Computed values

Formula & Space group & System & Theory & Remark & Result & observed \\
\hline
AuZr2O2 & I4/mmm & - & r²SCAN & - & width of hyperbolic range 0.00 eV; mean interband ε2 from 800 to 2500 nm 19 & - \\
orthorhombic CsScTe3Zn & #63 & - & r²SCAN & - & magnetic moment 0.00 μB per atom & - \\
triclinic Ag4MnO3S & #1 & - & r²SCAN+rVV10 & - & formation energy -0.86 eV per atom & - \\
cubic Al16Mg13 & #217 & - & r²SCAN & - & formation energy 0.03 eV per atom & - \\
tetragonal CdZnTe2(100) [zincblende (110)]/pyrochlore La2Zr2O7(110) heterointerface & - & - & r²SCAN+rVV10 with HSE06 band edges & - & valence offset (film less substrate) 2.43 eV; conduction offset (film less substrate) -1.59 eV & - \\
monoclinic C11H10N2O2 & #4 & - & r²SCAN+rVV10 & - & energy above hull 171 meV/atom; cohesive energy 5.14 eV/atom; density 1.48 g/cm³ & - \\
orthorhombic RuB2(100)/monoclinic Y2SiO5(11-1) interface & - & - & r²SCAN+rVV10 & this method failed a lab check: work of separation & work of separation 1.30 J/m² & - \\
monoclinic MnNiP6 & #12 & - & r²SCAN & - & field gradient Vzz (Mn) -4.77 ×10²¹ V/m²; field gradient's asymmetry (Mn) 0.65; quadrupole coupling size (Mn) 38.0 MHz; highest NQR line (Mn) 10.7 MHz; field gradient Vzz (Ni) -2.47 ×10²¹ V/m²; field gradient's asymmetry (Ni) 0.53 & - \\
monoclinic Pr2(HPO3)3·H2O & #14 & Cl_O center, position 4e, fractional coordinates 0.34, 0.12, 0.8, with the crystal's decomposition phases as atomic reservoirs & r²SCAN with HSE06 band edges & - & formation energy with Fermi level at valence band top (charge +1) -2.67 eV; formation energy with Fermi level at valence band top (charge 0) 3.03 eV; formation energy with Fermi level at valence band top (charge -1) 6.74 eV & - \\
hexagonal Au2V & #191 & - & MACE-MPA-0 (machine-learned potential) & not the ground state; without LO-TO splitting & highest zone-center phonon 170 cm⁻¹ & - \\
marcasite-type RuAs2 & Pnnm & - & HSEsol & - & calculated band gap 0.95 eV & optical gap 0.8 eV (300 K, direct, approximate) \\
tetragonal In2Se4Sn & #111 & - & HSE & - & calculated band gap 0.85 eV & - \\
YZnF5 & C2/c & holes & r²SCAN with spin–orbit coupling & - & highest power factor over relaxation time (300 K) 18 ×10¹⁰ W/(m K² s); highest power factor over relaxation time (600 K) 30 ×10¹⁰ W/(m K² s); highest power factor over relaxation time (900 K) 36 ×10¹⁰ W/(m K² s) & - \\
InP3O9 & Cc & - & r²SCAN & signs depend on the cell's orientation & Pockels coefficient (r62) 0.08 pm/V; Pockels coefficient (r53) -0.08 pm/V; Pockels coefficient (r13) -0.06 pm/V; Pockels coefficient (r31) 0.04 pm/V & - \\
ZrO2(111) (baddeleyite type) covered by Pt(001) & - & - & r²SCAN+rVV10 with HSE06 band edges & - & electron barrier 2.07 eV & - \\
trigonal Cl8K3LiMg2 & #164 & - & r²SCAN+rVV10 shifted to the HSE06 gap & - & refractive index at long wavelengths 1.59; electronic permittivity 2.53; refractive index at 589 nm 1.61; birefringence at long wavelengths 0.016; birefringence at 589 nm 0.016; Abbe number 50 & - \\
monoclinic HfO2 & - & (Ti_Hf–F_O) defect complex & PBE0 & - & transition level above valence band (+1/0) 3.67 eV; transition level above valence band (0/-1) 5.32 eV & - \\
monoclinic Sc2SnTe4 & #12 & - & r²SCAN+rVV10 & - & elastic constant (C46) -0.2 GPa & - \\
Co6NiRh & Amm2 & - & r²SCAN & - & formation energy 0.01 eV per atom & - \\
Zr2SnP & R3m & 119Sn Mössbauer spectrum & r²SCAN & - & isomer shift against CaSnO3 or SnO2 (Sn) 2.04 mm/s; quadrupole splitting (Sn) 2.08 mm/s; field gradient Vzz (Sn) -25.1 ×10²¹ V/m²; field gradient's asymmetry (Sn) 0.00 & - \\
orthorhombic AuGa3V12 & #47 & - & r²SCAN & - & states at the Fermi level per eV per atom of its element (V 3d) 1.07; states at the Fermi level per eV per atom of its element (Au 5d) 0.18; states at the Fermi level per eV per atom of its element (Ga 4s) 0.017; states at the Fermi level per eV per atom of its element (Ga 4p) 0.25 & - \\
tetragonal CuHf2In & #123 & - & WC & - & volume 18.5 Å³ per atom & - \\
C7H5Cl2NO & P-1 & - & r²SCAN+rVV10 & - & nearest neighbours (H–O) 0.99 Å; nearest neighbours (C–H) 1.08 Å; nearest neighbours (C–N) 1.28 Å; nearest neighbours (C–C) 1.38 Å; nearest neighbours (C–Cl) 1.73 Å & - \\
rhombohedral CaCdCl6Li2 & #146 & - & r²SCAN & - & energy above hull 19 meV/atom; cohesive energy 3.45 eV/atom; density 2.79 g/cm³ & - \\
NiPtPd8Bi2 & C2/m & - & r²SCAN+SOC & - & volume 16.1 Å³ per atom & - \\
orthorhombic CuRhSe4Sn & #74 & temperature: 300 K & r²SCAN & - & median free path (heat carriers) 92 nm; median speed (heat carriers) 2.2 km/s; median lifetime (heat carriers) 36 ps & - \\
trigonal F9Hg2Rb3Zn & #164 & - & r²SCAN with spin–orbit coupling & - & valence spin splitting 0.00 meV; valence spin splitting coefficient α 0.00 eV Å; conduction spin splitting 0.00 meV; conduction spin splitting coefficient α 0.00 eV Å & - \\
monoclinic Al3NPSb & #8 & - & HSE & - & calculated band gap 0.00 eV & - \\
D03 LaMg3(110)/hexagonal Ru7B3(11-20) interface & - & - & r²SCAN+rVV10 & - & work of separation 3.72 J/m²; shortest distance across 2.37 Å; contact potential -1.21 eV & - \\
tetragonal CoNi2Si & #123 & - & r²SCAN & - & field gradient Vzz (Ni) -3.48 ×10²¹ V/m²; field gradient's asymmetry (Ni) 0.55; quadrupole coupling size (Ni) 13.6 MHz; highest NQR line (Ni) 7.16 MHz; field gradient Vzz (Co) -3.94 ×10²¹ V/m²; field gradient's asymmetry (Co) 0.00 & - \\
CuP4Se3Cl & P21/c & - & r²SCAN+rVV10 & - & electron mass (at 19° from c) 2.5 m_e; electron mass (along b) 4.2 m_e; electron mass (at 19° from the normal to the bc plane) 7.2 m_e & - \\
monoclinic ClCuS2 & #14 & - & r²SCAN+rVV10 & - & electron mass within layers 1.4 m_e; electron density of states mass 2.3 m_e; effective density of conduction states at 300 K 8.7e+19 per cm³; distance to the next conduction band 0.00 eV; hole mass 1.6 m_e; hole mass within layers 1.1 m_e & - \\